Computed values

1. F12 Li3 Mg4 Tl1 [#204]: r2SCAN shifted to the HSE06 gap with spin–orbit coupling refractive index in the long-wavelength limit 1.52, clamped-ion dielectric permittivity ε(∞) 2.32, real part of the complex refractive index at 589 nm 1.54, Abbe coefficient 51, energy at which direct absorption first reaches 1 per micrometre 6.48 eV, calculated offset of the absorption onset above the band gap 0.08 eV
2. Cu1 Nb1 O8 P2 [#11]: r2SCAN shifted to the HSE06 gap refractive index in the long-wavelength limit 2.38, clamped-ion dielectric permittivity ε(∞) 5.68, real part of the complex refractive index at 589 nm 1.78, static electronic birefringence 0.579, double refraction for 589 nm light 0.204, energy at which direct absorption first reaches 1 per micrometre 1.30 eV
3. C$_{17}$H$_{17}$N$_3$ [#2]: r2SCAN+rVV10 shifted to the HSE06 gap refractive index in the long-wavelength limit 1.79, clamped-ion dielectric permittivity ε(∞) 3.19, real part of the complex refractive index at 589 nm 1.83, static electronic birefringence 0.247, double refraction for 589 nm light 0.279, Abbe coefficient 22
4. SrTiN2 [P4/nmm]: r2SCAN shifted to the HSE06 gap refractive index in the long-wavelength limit 2.59, clamped-ion dielectric permittivity ε(∞) 6.70, real part of the complex refractive index at 589 nm 2.89, static electronic birefringence 0.074, double refraction for 589 nm light 0.140, energy at which direct absorption first reaches 1 per micrometre 1.96 eV
5. F6 P1 Tl1 [#166]: r2SCAN shifted to the HSE06 gap with spin–orbit coupling refractive index in the long-wavelength limit 1.53, clamped-ion dielectric permittivity ε(∞) 2.34, real part of the complex refractive index at 589 nm 1.54, static electronic birefringence 0.001, double refraction for 589 nm light 0.001, Abbe coefficient 53
6. NH$_4$La(C$_2$O$_4$)(SO$_4$)·H$_2$O [#14]: r2SCAN+rVV10 shifted to the HSE06 gap refractive index in the long-wavelength limit 1.63, clamped-ion dielectric permittivity ε(∞) 2.67, real part of the complex refractive index at 589 nm 1.65, static electronic birefringence 0.025, double refraction for 589 nm light 0.026, Abbe coefficient 57
7. Ba1 F6 Sr2 [#139]: r2SCAN shifted to the HSE06 gap refractive index in the long-wavelength limit 1.48, clamped-ion dielectric permittivity ε(∞) 2.18, real part of the complex refractive index at 589 nm 1.48, static electronic birefringence 0.002, double refraction for 589 nm light 0.002, Abbe coefficient 100
8. Ba1 O2 Rb2 [#14]: r2SCAN+rVV10 shifted to the HSE06 gap refractive index in the long-wavelength limit 1.81, clamped-ion dielectric permittivity ε(∞) 3.29, real part of the complex refractive index at 589 nm 1.87, static electronic birefringence 0.049, double refraction for 589 nm light 0.058, Abbe coefficient 19
9. F6 Mg1 Ra2 [#139]: r2SCAN shifted to the HSE06 gap refractive index in the long-wavelength limit 1.56, clamped-ion dielectric permittivity ε(∞) 2.44, real part of the complex refractive index at 589 nm 1.57, static electronic birefringence 0.002, double refraction for 589 nm light 0.001, Abbe coefficient 97
10. RbAtBr2 [R-3m]: r2SCAN shifted to the HSE06 gap with spin–orbit coupling refractive index in the long-wavelength limit 1.73, clamped-ion dielectric permittivity ε(∞) 3.00, real part of the complex refractive index at 589 nm 1.81, static electronic birefringence 0.529, double refraction for 589 nm light 0.649, energy at which direct absorption first reaches 1 per micrometre 2.81 eV
11. K6 S4 Zn1 [#186]: r2SCAN+rVV10 shifted to the HSE06 gap refractive index in the long-wavelength limit 1.88, clamped-ion dielectric permittivity ε(∞) 3.53, real part of the complex refractive index at 589 nm 1.96, static electronic birefringence 0.007, double refraction for 589 nm light 0.010, Abbe coefficient 14
12. Ca2 Ga1 Sb1 Se5 [#36]: r2SCAN+rVV10 shifted to the HSE06 gap refractive index in the long-wavelength limit 2.99, clamped-ion dielectric permittivity ε(∞) 8.93, real part of the complex refractive index at 589 nm 3.55, static electronic birefringence 0.120, double refraction for 589 nm light 0.239, energy at which direct absorption first reaches 1 per micrometre 2.07 eV
13. C9H11Cu2N15 [P-1]: r2SCAN+rVV10 shifted to the HSE06 gap refractive index in the long-wavelength limit 1.82, clamped-ion dielectric permittivity ε(∞) 3.30, real part of the complex refractive index at 589 nm 1.87, static electronic birefringence 0.320, double refraction for 589 nm light 0.361, Abbe coefficient 17
14. C$_{15}$H$_{13}$MnN$_2$O$_4$ [#2]: r2SCAN+rVV10 shifted to the HSE06 gap refractive index in the long-wavelength limit 1.89, clamped-ion dielectric permittivity ε(∞) 3.57, real part of the complex refractive index at 589 nm 1.98, static electronic birefringence 0.304, double refraction for 589 nm light 0.361, Abbe coefficient 11
15. B1 C4 K1 N4 [#88]: r2SCAN shifted to the HSE06 gap refractive index in the long-wavelength limit 1.56, clamped-ion dielectric permittivity ε(∞) 2.43, real part of the complex refractive index at 589 nm 1.57, static electronic birefringence 0.016, double refraction for 589 nm light 0.017, Abbe coefficient 49
16. Cr1 Dy1 O4 [#98]: r2SCAN+U shifted to the HSE06 gap refractive index in the long-wavelength limit 2.16, clamped-ion dielectric permittivity ε(∞) 4.65, real part of the complex refractive index at 589 nm 2.50, static electronic birefringence 0.178, double refraction for 589 nm light 0.160, energy at which direct absorption first reaches 1 per micrometre 2.32 eV
17. Ba3 Ir2 Na1 O9 [#194]: r2SCAN shifted to the HSE06 gap refractive index in the long-wavelength limit 2.64, clamped-ion dielectric permittivity ε(∞) 6.98, static electronic birefringence 0.530, double refraction for 589 nm light 0.560, energy at which direct absorption first reaches 1 per micrometre 1.15 eV
18. Ca3 Fe2 Mo2 O12 [#1]: r2SCAN+U shifted to the HSE06 gap refractive index in the long-wavelength limit 2.35, clamped-ion dielectric permittivity ε(∞) 5.53, real part of the complex refractive index at 589 nm 2.51, static electronic birefringence 0.084, double refraction for 589 nm light 0.105, Abbe coefficient 10
19. GdPtSbO6 [P312]: r2SCAN shifted to the HSE06 gap refractive index in the long-wavelength limit 2.09, clamped-ion dielectric permittivity ε(∞) 4.38, real part of the complex refractive index at 589 nm 2.14, static electronic birefringence 0.116, double refraction for 589 nm light 0.128, Abbe coefficient 30
20. ZnCoF4 [C2/c]: r2SCAN+U shifted to the HSE06 gap refractive index in the long-wavelength limit 1.57, clamped-ion dielectric permittivity ε(∞) 2.47, real part of the complex refractive index at 589 nm 1.59, static electronic birefringence 0.013, double refraction for 589 nm light 0.013, Abbe coefficient 65
21. Ca2 O5 Pu1 [#15]: r2SCAN shifted to the HSE06 gap refractive index in the long-wavelength limit 1.97, clamped-ion dielectric permittivity ε(∞) 3.89, real part of the complex refractive index at 589 nm 2.03, static electronic birefringence 0.130, double refraction for 589 nm light 0.131, Abbe coefficient 23
22. As1 Cl1 Eu1 O2 [#11]: r2SCAN shifted to the HSE06 gap refractive index in the long-wavelength limit 1.97, clamped-ion dielectric permittivity ε(∞) 3.87, real part of the complex refractive index at 589 nm 2.12, static electronic birefringence 0.175, double refraction for 589 nm light 0.252, energy at which direct absorption first reaches 1 per micrometre 2.43 eV
23. C18H16O6 [P-1]: r2SCAN+rVV10 shifted to the HSE06 gap refractive index in the long-wavelength limit 1.89, clamped-ion dielectric permittivity ε(∞) 3.57, real part of the complex refractive index at 589 nm 2.04, static electronic birefringence 0.600, double refraction for 589 nm light 0.767, energy at which direct absorption first reaches 1 per micrometre 2.96 eV
24. Au1 Cl4 Tl2 [#123]: r2SCAN+rVV10 shifted to the HSE06 gap refractive index in the long-wavelength limit 2.14, clamped-ion dielectric permittivity ε(∞) 4.59, real part of the complex refractive index at 589 nm 1.51, static electronic birefringence 0.329, double refraction for 589 nm light 0.685, energy at which direct absorption first reaches 1 per micrometre 1.79 eV